DFT results

| Compound | Space group | Functional | Electronic heat capacity coefficient γ [mJ/(mol K²)] |
|---|---|---|---|
| Co₈NbW₃ | P4̄m2 | PBEsol+DMFT | 73.96 |